First-principles data

| crystal | symmetry | case | method | remark | result |
|---|---|---|---|---|---|
| Zr2GeN4 | Cmce | - | DFT (r2SCAN) | - | theoretical VBM–CBM gap 2.1 eV |
| SrIrIn4 | Pmma | - | r2SCAN with spin–orbit coupling | The undoped crystal's own electrons and holes change the coefficient by 10 μV/K or more up to 10²¹ per cm³ at 300 K, up to 10²¹ at 600 K and up to 10²¹ at 900 K, and the second set's often at heavier doping and lower temperature too. Those values hang on the overlap, and on giving electrons and holes the same relaxation time. HSE06 gives these bands no gap | σ/τ (undoped, 300 K) 210 ×10¹⁸ per Ω m s; σ/τ (undoped, 600 K) 210 ×10¹⁸ per Ω m s; σ/τ (undoped, 900 K) 210 ×10¹⁸ per Ω m s |
| BaGa2Se4 | Cccm | N at the Se position (N(Se)), 8l site at (0.24, 0.91, 0) | hybrid DFT (HSE06) | - | trap level Et − Ev (+1/0) 0.05 eV; trap depth Ec − Et (+1/0) 2.76 eV; trap level Et − Ev (0/-1) 0.98 eV; trap depth Ec − Et (0/-1) 1.83 eV |
| ordered Ga0.5Al0.5Se | I4/mcm | +1.5% equibiaxial strain in (001), other strain components zero | DFT (LDA) | - | theoretical min. direct gap 0.243 eV |
| plutonium oxychloride | P4/nmm | - | optB86b-vdW+U | - | largest local magnetic moment (spin contribution) 5.088 Bohr magnetons |
| PdZnIn | I4/mmm | - | DFT (r2SCAN) | - | reflectance at 450 nm 46 %; reflectance at 550 nm 54 %; reflectance at 633 nm 73 %; reflectance at 650 nm 75 % |
| SrHfSi3O9 | P-6c2 | holes | HSE06 with spin–orbit coupling | - | absolute Seebeck coefficient S(T = 600 K) at doping level N = 1e+18 cm⁻³ 764 μV K⁻¹; absolute Seebeck coefficient S(T = 600 K) at doping level N = 1e+19 cm⁻³ 566 μV K⁻¹; absolute Seebeck coefficient S(T = 600 K) at doping level N = 1e+20 cm⁻³ 368 μV K⁻¹; absolute Seebeck coefficient S(T = 600 K) at doping level N = 1e+21 cm⁻³ 172 μV K⁻¹ |
| Na3VS2Se2 | Fmm2 | - | hybrid DFT (HSE06) | - | theoretical VBM–CBM gap 1.7 eV |
| Au2HPS4 | P1 | under biaxial strain of +2% in the (001) plane | DFT-PBEsol | - | softest optical mode frequency at q = 0 (negative if unstable) 46.39 1/cm; mean electronic dielectric constant ε∞ 6.038; isotropically averaged refractive index n(λ → ∞) 2.457 |
| 6H-BaTcO3 | - | - | DFT (r2SCAN) | - | energy above the hull (EAH) 0.0 meV atom⁻¹; cohesive energy (E_coh) 5.78 eV per atom; mass per unit volume 6.94 g/cm³ |
| GaAlSe3 | Cmc21 | - | r2SCAN+rVV10 | - | cell volume per atom 23 A^3/atom |
| Mg3Sc4Ru | P4/mmm | - | DFT-PBEsol | - | density of electronic states g(E) within roughly 0.2 eV on either side of the Fermi level 0.833 states/eV per atom |